MoSTe (Cm, monoclinic), uniaxial strain ε = +3% along [010] by r2SCAN+D3(BJ) => computed band gap 0.78 eV
Y2CI2 (R-3m) by r2SCAN+D3(BJ) => computed band gap 0.81 eV
Mg₂VO₄ (C2/m, monoclinic) by optB86b-vdW+U => computed band gap 2.00 eV
Am6WO12 (R-3) by r²SCAN => computed band gap 0.09 eV
AgCu8 (I4/mmm) by r²SCAN => computed band gap 0.00 eV
Cu₂BiAlSe₄ (I4̄2m, tetragonal) by DFT-LDA => computed band gap 0.19 eV
olivine MgNiSiO₄ by HSE => computed band gap 5.57 eV
BaLaS₂ (P6₃/mmc, hexagonal) by HSE => computed band gap 0.00 eV
PbF₂ (P4₂/mnm, tetragonal) by G0W0 with spin-orbit coupling => computed band gap 5.77 eV [measured: PbF2 (phase not stated): band gap = 5.8 eV (300 K)]
Nb₂NiOsSn₂ (I4̄2d, tetragonal) by HSE => computed band gap 0.59 eV
NiTcF6 (R-3) by HSE => computed band gap 4.23 eV
FrIn₂Cl₃ (I4/mmm, tetragonal) by HSE => computed band gap 3.16 eV
Li₄P₂O₇ (P1̄, triclinic) by HSE => computed band gap 7.66 eV
PbBi₂TeSe₃ (P2/m, monoclinic) by Hartree-Fock => computed band gap 5.33 eV
Sc₄Ru₃In (P4/mmm, tetragonal) by HSE => computed band gap 0.00 eV
LiSc₄Co₂ (R3̄m, rhombohedral), at the lattice parameters of LiSc₄Ir₂ by rVV10 => computed band gap 0.00 eV
LiBeInBr₄ (P2₁/m, monoclinic) by HSE => computed band gap 4.17 eV
NaBeGaCl₄ (P2₁/m, monoclinic) by r²SCAN => computed band gap 4.53 eV
K₂CoP₄O₁₂ (Cc, monoclinic) by HSE => computed band gap 5.00 eV
HfPtPd2 (P4/mmm) by HSEsol+SOC => computed band gap 0.00 eV
Zr2Au2C (R-3m) by HSE => computed band gap 0.00 eV
Mg₂Sc₆O (Fm3̄m, cubic) by WC => computed band gap 0.00 eV
Y₂AuPt₃ (P4mm, tetragonal) by HSE12 => computed band gap 0.00 eV
Li₂TiSe₃ (C2/m, monoclinic) by HSE => computed band gap 1.16 eV
TiCu₂Ge (P4/mmm, tetragonal) by HSEsol => computed band gap 0.00 eV
C₈H₇BaNO₅ (P1̄, triclinic) by HSE => computed band gap 3.76 eV
Ba₃ZnTiWO₉ (P6₃mc, hexagonal) by HSE => computed band gap 4.41 eV
Y4PtGa3 (Imm2) by HSE => computed band gap 0.00 eV
Au₃SnP₇ (P2₁/m, monoclinic) by HSE => computed band gap 0.47 eV
Ba₂SnSeS₆ (Pmn2₁, orthorhombic) by HSE => computed band gap 1.59 eV
Ba₃PdSn₃ (C2/m, monoclinic) by r²SCAN => computed band gap 0.00 eV
C₄H₁₀Cl₄S₂Te (P2₁, monoclinic) by r2SCAN+rVV10 => computed band gap 2.60 eV